rhombohedral La4Ag2AuIn (R-3m, #166) by r²SCAN → atomic volume 28.3 Å³ per atom
monoclinic Bi2Ge3S6 (C2/m, #12) by HSE06 with spin–orbit coupling → intrinsic thermopower at 300 K with a scattering rate proportional to the density of states -63 μV K⁻¹, intrinsic thermopower at 600 K with a scattering rate proportional to the density of states -203 μV K⁻¹, intrinsic thermopower at 900 K with a scattering rate proportional to the density of states -182 μV K⁻¹
tetragonal Ag2MgSiSe4 (I-4, #82), temperature: 600, bands: hse06, carriers: electrons, doping: 19 by perturbation theory (r²SCAN) → electronic dielectric constant supplied to AMSET 6.2
tetragonal Zr3Cu (P4/mmm, #123) by r²SCAN (remark: metallic, and in good metals electrons carry most of the heat) → electron thermal conductivity ke at 300 K (WF law) 16 W/(m·K), K/G 2.44, longitudinal speed of sound 4.88 km s⁻¹, shear-wave speed cs 2.51 km s⁻¹, Debye sound velocity vD 2.81 km s⁻¹, T_Debye 307 K, minimum lattice contribution to the thermal conductivity 0.74 W/(m·K)
orthorhombic ordered Sn0.75Ge0.25O2(001) slab (Immm, #71), 2 O termination above Sn3GeO4, from the bulk band edges by HSE06 → surface ionisation energy 8.89 eV
monoclinic HfO2 (P21/c), N on O's site next to S on O's site by HSE06 (remark: the host may rearrange around N_O–S_O(+3); a level of N_O–S_O may be missing) → total magnetic moment in charge state +3 0 μ_B
Nb4N5 (I4/m), at 300 K by r²SCAN → cutoff frequency for 50% of the phonon heat transport 95 cm^-1, cutoff frequency for 90% of the phonon heat transport 197 cm^-1
Sc6Ag5Zn (Immm) by r²SCAN → D(EF) 0.66 per eV per atom
orthorhombic BaInAsO (Pmc21, #26), mobile electrons by HSE06 with spin–orbit coupling → Seebeck coefficient at 300 K and a carrier concentration of 1e+18 cm⁻³ -344 μV K⁻¹, Seebeck coefficient at 300 K and a carrier concentration of 1e+19 cm⁻³ -161 μV K⁻¹, Seebeck coefficient at 300 K and a carrier concentration of 1e+20 cm⁻³ -48 μV K⁻¹
amorphous Ge35Ga7Se58 by r²SCAN with HSE06's shift (remark: a learned potential made the glass) → refractive index at a wavelength of 1550 nm 2.853
ordered Hf0.5Zr0.5O2 (Pc, #7), Ga incorporated on the Hf sublattice paired with Sr incorporated on the Hf sublattice, an ordered alloy by HSE06 (remark: the host may rearrange around Ga_Hf–Sr_Hf(0)) → association energy (> 0 is attractive) for neutral defects 1.19 eV
tetragonal Y2Ni3AlGe4 (P-4m2, #115) by r²SCAN → real permittivity ε′ at 633 nm 3.7, imaginary permittivity ε″ at 633 nm 18
orthorhombic WMo2VSe8 (Pmm2, #25), neutral Mo interstitial, 24-atom cell by r²SCAN (remark: doubtful: the cells may differ in a second way, such as a distortion that only some of them made, so their differences needn't come from the stated change) → density of states N(E) averaged over approximately EF ± 0.4 eV 0.209 states/eV per atom
triclinic Ca2(Se2O5)(SeO3) (P-1, #2), mobile electrons by r²SCAN with spin–orbit coupling → largest ratio of power factor to scattering time at 300 K 9.8 ×10¹⁰ W/(m K² s), largest ratio of power factor to scattering time at 600 K 14 ×10¹⁰ W/(m K² s), largest ratio of power factor to scattering time at 900 K 13 ×10¹⁰ W/(m K² s)
trigonal BaCa2Te3 (P-3m1, #164) by r²SCAN with spin–orbit coupling → r2SCAN Eg w/ SOC 1.53 eV
tetragonal WMo2Ni2 (I4mm, #107) by PBEsol → calculated band gap 0.00 eV